First-principles data

At the Boltzmann equation in r2SCAN+U level, BaSrCu2O4 [P4/mmm] shows a relative contribution of phonon coherences to the lattice thermal conductivity at 300 K (BTE, r2SCAN+U) of 4.03 % and an average frequency-normalised phonon broadening at 300 K from r2SCAN+U Boltzmann transport calculations of 2.77 %.

At the Boltzmann equation in r2SCAN+U level, ScWO4 [Cmmm] shows a relative contribution of phonon coherences to the lattice thermal conductivity at 300 K (BTE, r2SCAN+U) of 1.63 % and an average frequency-normalised phonon broadening at 300 K from r2SCAN+U Boltzmann transport calculations of 1.62 %.

At the Boltzmann equation in r2SCAN+U level, CoSb2O6 [P-31m] shows a relative contribution of phonon coherences to the lattice thermal conductivity at 300 K (BTE, r2SCAN+U) of 1.74 % and an average frequency-normalised phonon broadening at 300 K from r2SCAN+U Boltzmann transport calculations of 1.04 %.